TaB on N-terminated diamond(001)
functional: r2SCAN with HSE06 band edges
remark: this method failed its lab check
Schottky barrier Φ$_n$: 3.57 eV
Schottky barrier Φ$_p$: 1.73 eV

AlSb (001)/MoSi$_2$ interface
functional: r2SCAN with HSE06 band edges
remark: this method failed a lab check: a barrier's change between two contacts on one III–V crystal; this method failed a lab check: a barrier's change between two nitrides or other such compounds on Si or Ge
Schottky barrier Φ$_n$: 1.04 eV
Schottky barrier Φ$_p$: 0.53 eV

P6$_3$/mmc Ti$_2$GaC (0001)/P6$_3$mc BeO (0001)A
functional: r2SCAN+rVV10 with HSE06 band edges
remark: this method failed a lab check: a barrier's change between two metals on one substrate
Schottky barrier Φ$_n$: 4.41 eV
Schottky barrier Φ$_p$: 5.18 eV

Cmcm Fe$_3$Al$_2$Si$_4$ (001)/P6$_3$/mmc LaSeF (0001)
functional: r2SCAN+rVV10 with HSE06 band edges
remark: this method failed a lab check: a barrier's change between two metals on one substrate
Schottky barrier Φ$_n$: -0.01 eV
Schottky barrier Φ$_p$: 2.46 eV

Im-3m Fe(100) on F-43m CdTe(100)
functional: r2SCAN+rVV10 with HSE06 band edges
remark: this method failed a lab check: a barrier's change between two metals on one substrate
Schottky barrier Φ$_n$: 0.62 eV
Schottky barrier Φ$_p$: 0.67 eV
measured: Fe on CdTe: Schottky barrier for electrons = 0.78 eV (300 K, n-type, highest reported value)

Ni(001) on HfO2(100) (polar orthorhombic hafnia structure)
functional: r2SCAN+rVV10 with HSE06 band edges
Schottky barrier Φ$_n$: 2.07 eV
measured: Ni on HfO2: Schottky barrier for electrons = 3.4 eV (ALD film on (100) Si, internal photoemission)

Au (111) coating on LaInO$_3$ (100) (orthorhombic perovskite structure)
functional: r2SCAN+rVV10 with HSE06 band edges
Schottky barrier Φ$_n$: 2.01 eV

GaN (0001)/PdCu$_3$ interface
functional: r2SCAN with HSE06 band edges
remark: this method failed its lab check
Schottky barrier Φ$_n$: 1.26 eV
Schottky barrier Φ$_p$: 1.90 eV

Tl (0001) coating on C (001) (diamond structure)
functional: r2SCAN+rVV10 with HSE06 band edges
Schottky barrier Φ$_n$: 4.26 eV

Se_Ge or Se_Si substitutional defect at the Ti$_5$Si$_3$(0001)/Si$_{0.5}$Ge$_{0.5}$(111) interface, 1.88×10¹⁴ per cm²
functional: HSE06 hybrid DFT
remark: another sort of site lies lower; a lone dopant may differ; an idealized interface; the same calculation in r2SCAN failed its lab check
Schottky barrier height for electrons, φ$_{Bn}$: 0.58 eV
φ$_B$,p: 0.34 eV

Fm-3m Ac (111)/P6$_3$/mmc K$_3$Sb (0001)
functional: r2SCAN+rVV10 with HSE06 band edges
remark: this method failed a lab check: a barrier's change between two metals on one substrate
Schottky barrier Φ$_n$: -0.342 eV
Schottky barrier Φ$_p$: 1.21 eV

Fm-3m Co (100)/I4$_1$/amd TiO$_2$ (112)
functional: r2SCAN+rVV10 with HSE06 band edges
remark: this method failed a lab check: a barrier's change between two metals on one substrate
Schottky barrier Φ$_n$: 0.252 eV
Schottky barrier Φ$_p$: 3.34 eV

CdTe (110)/YIr$_2$ interface
functional: r2SCAN with HSE06 band edges
remark: this method failed its lab check
Schottky barrier Φ$_n$: -0.01 eV
Schottky barrier Φ$_p$: 1.25 eV

P63/mmc Ti3SiC2(0001) on P6322 CaTa4O11(10-12)
functional: r2SCAN+rVV10 with HSE06 band edges
remark: this method failed a lab check: a barrier's change between two metals on one substrate
Schottky barrier Φ$_n$: 0.487 eV
Schottky barrier Φ$_p$: 4.47 eV

SiGe (001)/PdGe interface
functional: r2SCAN with HSE06 band edges
Schottky barrier Φ$_n$: 0.88 eV
Schottky barrier Φ$_p$: 0.16 eV

Si (001)/TaSi$_2$ interface, with Ir segregation
functional: r2SCAN with HSE06 band edges
remark: this method failed its lab check
Schottky barrier Φ$_n$: 0.65 eV
Schottky barrier Φ$_p$: 0.47 eV

Fm-3m Al (110)/P6$_3$/mmc CaIn$_2$P$_2$ (10-10)
functional: r2SCAN+rVV10 with HSE06 band edges
remark: this method failed a lab check: a barrier's change between two metals on one substrate
Schottky barrier Φ$_n$: 1.35 eV
Schottky barrier Φ$_p$: -0.204 eV

Pm-3n Nb$_3$Ge (110)/P-4m2 AlInAs$_2$ (100) [zincblende (110)]
functional: r2SCAN+rVV10 with HSE06 band edges
remark: this method failed a lab check: a barrier's change between two metals on one substrate
Schottky barrier Φ$_n$: 0.811 eV
Schottky barrier Φ$_p$: 0.587 eV

I4/mcm Ta$_2$B (001)/Pnma SrZrO$_3$ (010)
functional: r2SCAN+rVV10 with HSE06 band edges
remark: this method failed a lab check: a barrier's change between two metals on one substrate
Schottky barrier Φ$_n$: 1.22 eV
Schottky barrier Φ$_p$: 4.08 eV

Td-MoTe$_2$/monolayer GeSe junction
functional: r2SCAN+rVV10 with HSE06 band edges
remark: this method failed a lab check: a barrier's change between two contacts, against spectra
Schottky barrier Φ$_n$: 1.484 eV
Schottky barrier Φ$_p$: 0.386 eV

Pnma Co$_2$Si (001)/C2/m Al$_2$O$_3$ (100)
functional: r2SCAN+rVV10 with HSE06 band edges
remark: this method failed a lab check: a barrier's change between two metals on one substrate
Schottky barrier Φ$_n$: 2.81 eV
Schottky barrier Φ$_p$: 3.83 eV

P2$_1$3 RhSi (110)/Fddd Sc$_2$Te$_3$ (001)
functional: r2SCAN+rVV10 with HSE06 band edges
remark: this method failed a lab check: a barrier's change between two metals on one substrate
Schottky barrier Φ$_n$: 0.202 eV
Schottky barrier Φ$_p$: 0.126 eV

R-3m PdCoO$_2$ (01-12)/Fd-3m ZnGa$_2$O$_4$ (110)
functional: r2SCAN+rVV10 with HSE06 band edges
remark: this method failed a lab check: a barrier's change between two metals on one substrate
Schottky barrier Φ$_n$: 1.27 eV
Schottky barrier Φ$_p$: 3.15 eV

Si (001)/Ta$_2$Si interface, with Pt segregation
functional: r2SCAN with HSE06 band edges
remark: this method failed its lab check
Schottky barrier Φ$_n$: 0.56 eV
Schottky barrier Φ$_p$: 0.56 eV